- wurtzite GaN (P63mc, #186), P_N-C_Ga associate: HSE06 (remark: C_Ga–P_N(+1) can rearrange into a lower defect; C_Ga–P_N can rearrange into a lower defect; shallow levels aren't counted) lowest stable charge 1 e
- monoclinic ZrO2 (P21/c), C on O's site next to Nb on Zr's site: HSE06 (remark: shallow levels aren't counted) lowest stable charge -2 e
- hafnon (HfSiO4), B_Si-Al_Si associate: HSE06 (remark: Al_Si–B_Si can rearrange into a lower defect; shallow levels aren't counted) lowest stable charge -2 e